Mg2InRuO6 in #146; LDA+U, by the generalised Bloch theorem; gain of a spin spiral over the lowest collinear order, by the generalised Bloch theorem 2.1 meV per magnetic atom; period of the spin spiral, by the generalised Bloch theorem 15 Å